Computed values

antiperovskite Ti3InC by r²SCAN -> Ti–C nearest-neighbor distance 2.12 Å, Ti–In nearest-neighbor distance 2.99 Å
Ca2HgCuP2 [P-6m2, No. 187] by HSE06 -> compression modulus 60 GPa
SmMoO4F [P21/c] by r²SCAN (remark: without LO-TO splitting) -> highest-frequency Γ mode without LO–TO splitting 990 cm⁻¹
YWB4 [Pbam, No. 55] by HSE06 + spin-orbit coupling -> relaxation-time-normalized electrical conductivity of the undoped crystal parallel to the a axis at 300 K 0.00073 ×10¹⁸ per Ω m s, relaxation-time-normalized electrical conductivity of the undoped crystal parallel to the a axis at 600 K 0.15 ×10¹⁸ per Ω m s, relaxation-time-normalized electrical conductivity of the undoped crystal parallel to the a axis at 900 K 1.2 ×10¹⁸ per Ω m s, σb/τ (undoped, 300 K) 0.00046 ×10¹⁸ per Ω m s, σb/τ (undoped, 600 K) 0.086 ×10¹⁸ per Ω m s, σb/τ (undoped, 900 K) 0.65 ×10¹⁸ per Ω m s